DFT results

Crystal & Space group & Functional & Result \\
\hline
Hf3Fe5P4 & Pm & r²SCAN & cell volume V 159.8 Å³; number of atoms in the cell 12; volume per atom 13.32 Å³ \\
beta-Cr2N & P-31m & r²SCAN & cell volume V (9 atoms) 85.24 Å³ \\
alpha-PtO$_2$ & P$\bar{3}$m1, no. 164 & LDA & cell volume V 33.24 Å³; number of formula units Z 1 \\
NaSr2CBr & P4mm & PET-MAD-S 1.6 (machine-learned potential) & cell volume V (Z = 1) 148.0 Å³ \\
InBNP & P3m1, no. 156 & rev-vdW-DF2 & cell volume V 110.7 Å³; number of formula units Z 2 \\
HfFeSb & F$\bar{4}$3m, no. 216 & r²SCAN & cell volume V 229.6 Å³; number of atoms in the cell 12 \\
In$_6$P$_2$AsSb$_3$ & Pmm2, no. 25 & PBE+D4 & cell volume V 370.0 Å³; number of formula units Z 1 \\
RbICl$_2$ & P6$_3$/mmc, no. 194 & MACE-MPA-0 (machine-learned potential) & cell volume V (8 atoms) 389.1 Å³ \\
anorpiment (As$_2$S$_3$) & - & r²SCAN+D3(BJ) & cell volume V (20 atoms) 492.3 Å³ \\
CaAg$_2$S$_2$ & P$\bar{3}$m1, no. 164 & LDA+SOC & cell volume V 95.23 Å³; number of atoms in the cell 5 \\
TaCo$_2$Al & P4/mmm, no. 123 & PET-OMAD-S (machine-learned potential) & cell volume V 49.88 Å³; number of atoms in the cell 4 \\
CaI$_2$ & Pnma, no. 62 & r²SCAN & cell volume V 508.3 Å³; number of formula units Z 4 \\
AlGaN2 & R3m & GGA-PBEsol & cell volume V (hexagonal axes, 24 atoms) 262.3 Å³ \\
Th$_3$Ge$_2$ & P4/mbm, no. 127 & r²SCAN & cell volume V (10 atoms) 266.2 Å³ \\
NbZr2Se3Te2S & Cm & rev-vdW-DF2 & cell volume V (Z = 2) 458.5 Å³; volume per atom 25.47 Å³ \\
HfSi$_2$GeO$_8$ & Pm, no. 6 & GGA-PBEsol & cell volume V 167.0 Å³; number of atoms in the cell 12 \\
Ta7PdSe & P4/nmm & rev-vdW-DF2 & cell volume V 322.0 Å³; number of atoms in the cell 18; volume per atom 17.89 Å³ \\
α-NiS & - & r²SCAN & cell volume V (4 atoms) 52.67 Å³ \\
W$_2$AlInO$_8$ & Cm, no. 8 & SOGGA & cell volume V 260.4 Å³; number of atoms in the cell 24 \\
KNi$_2$Se$_2$ & I4/mmm, no. 139 & rev-vdW-DF2 & cell volume V 197.0 Å³; number of formula units Z 2; volume per atom 19.70 Å³ \\
Zn$_2$TiO$_4$ & P4$_3$22, no. 95 & r²SCAN+rVV10 & cell volume V 299.0 Å³; number of formula units Z 4; volume per atom 10.68 Å³ \\
GaZrCl & P4/nmm, no. 129 & r²SCAN+rVV10 & cell volume V 115.1 Å³; number of formula units Z 2 \\
WTe$_3$ & P2$_1$/m, no. 11 & r²SCAN+rVV10 & cell volume V 206.2 Å³; number of atoms in the cell 8 \\
CoHgC$_4$N$_4$Se$_3$S & P1, no. 1 & r²SCANh & cell volume V 307.0 Å³; number of atoms in the cell 14; volume per atom 21.93 Å³ \\
CsRbK$_2$Au$_2$Sb$_2$ & Pm, no. 6 & PET-MAD-S 1.6 (machine-learned potential) & cell volume V 297.4 Å³; number of atoms in the cell 8 \\
RuPtAl$_2$ & P4/mmm, no. 123 & r²SCAN & cell volume V (4 atoms) 54.40 Å³; volume per atom 13.60 Å³ \\
Ti$_5$In$_4$Al & P4/mmm, no. 123 & r²SCAN & cell volume V 185.3 Å³; number of atoms in the cell 10; volume per atom 18.53 Å³ \\
InTiF$_4$ & P$\bar{4}$3m, no. 215 & SevenNet-l3i5 (machine-learned potential) & cell volume V (6 atoms) 184.3 Å³ \\
FeGa3 & P42/mnm & r²SCAN & cell volume V 248.3 Å³; number of atoms in the cell 16 \\
MgZnO$_2$ & Pm, no. 6 & GGA-PBE & cell volume V 118.7 Å³; number of formula units Z 3 \\
B2 ScAl & - & optB88-vdW & cell volume V 38.29 Å³; number of formula units Z 1 \\
TiMnGa & I4mm, no. 107 & GGA-PBEsol & cell volume V (6 atoms) 79.58 Å³ \\